film of cubic ErSb(100) on cubic LuRh2(110) by r2SCAN+rVV10 => separation work 2.52 J/m2, minimum distance across the interface d_min 2.48 Å, CPD -0.27 eV
Pd3AuBi8 intermetallic (space group R-3, No. 148) by r2SCAN+rVV10 => volume-normalized absorption cross section of a small nanosphere in water (400–700 nm) 12 μm²/μm³, volume-normalized absorption cross section of a small nanosphere in water (700–1350 nm) 3.2 μm²/μm³
zirconium iron palladium antimonide (Zr2FePdSb2) (space group I-42d, No. 122) by r2SCAN => u_rms of Zr along c at 298 K 0.066 Å, u_rms,⊥c(Zr, 298 K) 0.066 Å, u_rms of Fe along c at 298 K 0.065 Å, u_rms,⊥c(Fe, 298 K) 0.066 Å, u_rms of Pd along c at 298 K 0.068 Å, u_rms,⊥c(Pd, 298 K) 0.067 Å
Ag3Ga intermetallic (space group P-6m2, No. 187) by r2SCAN => real permittivity ε′ at 633 nm -25, imaginary part of the relative permittivity at 633 nm 9.4
MgGa2Se2S2 (space group R-3m) by HSE06 => calculated E_g 2.4 eV
nickel platinum antimonide (Ni9Pt2Sb) (space group P4/mmm, No. 123) by r2SCAN => D_calc 11.9 g cm⁻³
Er3Si5 on a GaSb(100) substrate by r2SCAN with HSE06 band edges (remark: this method failed a lab check: a barrier's change between two contacts on one III–V crystal; this method failed a lab check: a barrier's change between two nitrides or other such compounds on Si or Ge; 4f levels left out) => E_c − E_F at the interface 0.13 eV, E_F − E_v at the interface 0.40 eV
Al5In2P5As2 (space group R3m, No. 160) by r2SCAN => ΔH_f -0.6 eV atom⁻¹